Within DFT (r2SCAN), SrMgGa2Al2 (P-3m1) is found to have a shear modulus of 27.8 GPa, a Young's modulus of 70.2 GPa, a Poisson ratio of 0.26, a density of 3.91 g/cm³, a hydrostatic bulk modulus of 48.9 GPa and a universal anisotropy index of 0.44.
Within DFT (r2SCAN), spinel MgAl<sub>2</sub>S<sub>4</sub> is found to have a shear modulus of 40 GPa and a Young's modulus of 103 GPa.
Within r²SCAN+rVV10, monoclinic ordered AgInTe<sub>0.5</sub>Se<sub>1.5</sub> (C2, #5) is found to have a shear modulus of 12.6 GPa, a Young's modulus of 35.0 GPa, a Poisson ratio of 0.39, a density of 5.80 g/cm³, a hydrostatic bulk modulus of 50.8 GPa and a universal anisotropy index of 1.1.
tetragonal lanthanum manganese zinc germanide La<sub>2</sub>MnZn<sub>3</sub>Ge<sub>4</sub> (P-4m2, #115) was studied in DFT (r2SCAN), where its shear modulus equals 36.7 GPa, its Young's modulus equals 95.1 GPa, its Poisson ratio equals 0.29, its density equals 6.85 g/cm³, its hydrostatic bulk modulus equals 76.6 GPa and its universal anisotropy index equals 0.37.
Within DFT (r2SCAN), monoclinic Mg<sub>4</sub>Au<sub>2</sub>Ga<sub>5</sub> intermetallic (P2/m, #10) is found to have a shear modulus of 30.5 GPa, a Young's modulus of 79.6 GPa, a Poisson ratio of 0.30, a density of 6.93 g/cm³, a hydrostatic bulk modulus of 63.9 GPa and a universal anisotropy index of 0.37.
orthorhombic Ti<sub>4</sub>GeN<sub>2</sub> (Cmcm, #63) was studied in DFT (r2SCAN), where its shear modulus equals 115 GPa, its Young's modulus equals 289 GPa, its Poisson ratio equals 0.26, its density equals 5.63 g/cm³, its hydrostatic bulk modulus equals 201 GPa and its universal anisotropy index equals 0.32.
tetragonal CaLa<sub>4</sub>Y intermetallic (P4/mmm, #123) was studied in DFT (r2SCAN), where its shear modulus equals 14.9 GPa, its Young's modulus equals 37.1 GPa, its Poisson ratio equals 0.24, its density equals 4.96 g/cm³, its hydrostatic bulk modulus equals 23.7 GPa and its universal anisotropy index equals 1.6.
Ti5TaW3 (P31m) was studied in DFT (r2SCAN), where its shear modulus equals 66 GPa and its Young's modulus equals 177 GPa.
rhombohedral Ba<sub>2</sub>RhCu intermetallic (R3m, #160) was studied in r²SCAN+rVV10, where its shear modulus equals 6.4 GPa, its Young's modulus equals 17.5 GPa, its Poisson ratio equals 0.37, its density equals 5.31 g/cm³, its hydrostatic bulk modulus equals 19.6 GPa and its universal anisotropy index equals 18.
Within r²SCAN+rVV10, tetragonal SrNi<sub>4</sub>Sn<sub>2</sub> intermetallic (I4/mcm, #140) is found to have a shear modulus of 40 GPa and a Young's modulus of 108 GPa.
Within r²SCAN+U, orthorhombic barium cobalt niobium oxide Ba<sub>4</sub>CoNbO<sub>8</sub> (Cmmm, #65) is found to have a shear modulus of 49.0 GPa, a Young's modulus of 127 GPa, a Poisson ratio of 0.29, a density of 6.21 g/cm³, a hydrostatic bulk modulus of 101 GPa and a universal anisotropy index of 0.21.
Within DFT (r2SCAN), triclinic TiNbSbO<sub>6</sub> (P-1, #2) is found to have a shear modulus of 62.7 GPa, a Young's modulus of 159 GPa, a Poisson ratio of 0.27, a density of 5.37 g/cm³, a hydrostatic bulk modulus of 109 GPa and a universal anisotropy index of 0.49.